CuZn3 (space group I4/mmm); optB86b-vdW; volume of the unit cell (Z = 2) 107.4 Å³; volume per atom 13.43 Å³
HgNO3 (space group C2/m); r2SCAN+D4; volume of the unit cell (Z = 4) 311.0 Å³; volume per atom 15.55 Å³
Pb2SnS2Se (space group P3m1); optPBE-vdW; volume of the unit cell 166.9 Å³; number of formula units Z 1; volume per atom 27.82 Å³
KMg4Sb3 (space group R-3m); HSE; volume of the unit cell (hexagonal axes, 24 atoms) 733.5 Å³
Cs2Cd2SnTe4 (space group C2/m); r²SCAN; volume of the unit cell 700.8 Å³; number of atoms in the cell 18
C18H10BrFNNiS10 (space group P1); r2SCAN+rVV10; volume of the unit cell (Z = 1) 598.5 Å³
MgCuGe3As5 (space group P1); r²SCAN; volume of the unit cell 230.3 Å³; number of atoms in the cell 10; volume per atom 23.03 Å³
spinel CdGa2O4; r²SCAN; volume of the unit cell 639.0 Å³; number of formula units Z 8; volume per atom 11.41 Å³